Simulation summary

1. tetragonal KN3 (112) on top of cubic Si (100), coincidence cell 2: r2SCAN+rVV10 with HSE06 band edges band offset VBM(KN3) − VBM(Si) -3.13 eV, band offset CBM(KN3) − CBM(Si) 1.28 eV
2. Rb6O2BrCl (Cmmm): r2SCAN+rVV10 mean atoms-in-molecules (AIM) charge on Rb 0.79 e, mean atoms-in-molecules (AIM) charge on O -1.52 e, mean atoms-in-molecules (AIM) charge on Br -0.84 e, mean atoms-in-molecules (AIM) charge on Cl -0.87 e
3. Pd2NiCo (P4/mmm): r2SCAN local magnetic moment on Co 2.18 Bohr magnetons, local magnetic moment on Ni 0.91 Bohr magnetons, local magnetic moment on Pd 0.36 Bohr magnetons
4. Ga3Zn13 (Amm2): r2SCAN absorption cross section per unit volume of a small sphere in water from 400 to 700 nm 13 μm²/μm³, absorption cross section per unit volume of a small sphere in water from 700 to 1350 nm 5.6 μm²/μm³
5. Si-I, tellurium–gallium defect pair (Te_Si–Ga_Si): r2SCAN binding energy ((Ga_Si-Te_Si)⁺ from Ga_Si⁻ + Te_Si²⁺, positive = bound) 1.27 eV, binding energy ((Ga_Si-Te_Si)⁰ from Ga_Si⁻ + Te_Si⁺, positive = bound) 0.94 eV
6. Mn2CuGeS4 (I-42m): r2SCAN λ at the reflectance dip 570 nm, reflectance at the dip 22 %
7. YMn3B2 (P6/mmm): r2SCAN real part of the dielectric constant at a wavelength of 633 nm 2.2, Im(ε) at 633 nm 19
8. InB3NP3 (Pm), at 12 GPa: SOGGA (remark: doubtful) 589 nm refractive index 3.224, k at 589 nm 2.778
9. HfBi (Cmcm): r2SCAN volume 24.6 Å³/atom
10. K6Br5F (C2/m): r2SCAN+rVV10 principal component of the electric field gradient at the fluorine site 0.07 ×10²¹ V/m², electric field gradient asymmetry η at the fluorine nucleus 0.60
11. NaF2 (Immm): r2SCAN shifted to the HSE06 gap refractive index at 589 nm for light polarized along a 1.29, refractive index along the b axis at 589 nm 2.53, refractive index along the c axis at 589 nm 1.29
12. hexagonal La2O3 (P-3m1), praseodymium dopant on a lanthanum site (Pr_La), growth conditions giving the lowest defect formation energy: r2SCAN with HSE06 band edges (remark: further charges may be stable) E_f(q = 0, EF = E_VBM) -0.01 eV